Computed values

LiRh2Sn (#225) by hybrid DFT (HSE06) => unit cell volume (Z = 4) 228.9 Å³
Fe3SnO5F3 (#6) by r²SCAN+U => conventional cell volume (12 atoms) 135.7 Å³
YIr2Ge2 (P4/nmm) by hybrid DFT (HSE06) => unit cell volume (10 atoms) 176.1 Å³, volume per atom 17.61 Å³
Sc2RuBi (#123) by MACE-MPA-0 (machine-learned potential) => cell volume (Z = 1) 85.94 Å³
SiOS (#19) by DFT (r2SCAN) => unit-cell volume (Z = 4) 213.8 Å³
D024 DyAl3 by DFT (r2SCAN) => cell volume (Z = 4) 305.0 Å³, volume per atom 19.06 Å³
Al2Te2ClI (P1) by PET-MAD-S 1.6+D3(BJ) (machine-learned potential) => unit cell volume (6 atoms) 205.5 Å³, volume per atom 34.24 Å³
Pb2SnSe2Te (#156) by hybrid DFT (HSE06) => unit cell volume 181.6 Å³, number of atoms in the cell 6
Ga3PAs2 (#44) by PET-MAD-S 1.6 (machine-learned potential) => unit cell volume (Z = 2) 263.1 Å³
IrGe (#62) by DFT (r2SCAN) => unit cell volume (Z = 4) 125.2 Å³
TiMn2Ir3 (Cmmm) by DFT (r2SCAN) => cell volume (Z = 4) 344.6 Å³
Ba24Sn7SiO40 (#119) by hybrid DFT (HSE06) => volume of the conventional unit cell 2631 Å³, number of formula units Z 2
Ta2MoWN2 (#99) by DFT-PBEsol => unit cell volume 73.35 Å³, number of formula units Z 1
Re2P (#62) by HSE06+D3 => volume of the unit cell 156.4 Å³, number of formula units Z 4
Ti2Nb3Se6 (#193) by vdW-DF3-opt2 => conventional cell volume (22 atoms) 407.4 Å³
MgCd2Ag3 (#164) by PET-MAD-S 1.6 (machine-learned potential) => unit cell volume 110.8 Å³, number of atoms in the cell 6, volume per atom 18.46 Å³